| compound | space group | method | calculated electronic band gap [eV] |
|---|---|---|---|
| NbBiSrO6 | P-31c | HSE06 | 3.00 |
| VTaCSe2 | P3m1 | r2SCAN+rVV10 | 0.00 |
| NiIrY2 | Amm2 | HSE06 | 0.00 |
| AlGa2InP4 | P-42m | HSE06 | 2.28 |
| VNbMn2O8 | P2/m | PBEsol | 0.00 |
| LaSc2InN | P4/mmm | r2SCAN+SOC | 0.00 |
| Ag2SrBaS2Se | Cm | BLYP | 1.05 |
| CdI2-type silicon disulfide | - | HSE06+D3 | 2.26 |
| Pd2Ni5Fe4 | C2/m | r2SCAN | 0.00 |
| Mn2BaO4 | P21/m | HSE06 | 3.14 |
| KBa3BiZn2Ge3O14 | P21 | HSE06 | 2.58 |
| Ga2IrNi3Mn2 | P-4m2 | r2SCAN | 0.00 |